Calculated properties

## hexagonal LaPd5 [P6/mmm]
r2SCAN meta-GGA results
density: 10.07 g/cm³
energy above competing phases: -36 meV/atom
cohesive energy: 4.67 eV/atom
states at Fermi level: 0.99 per eV per atom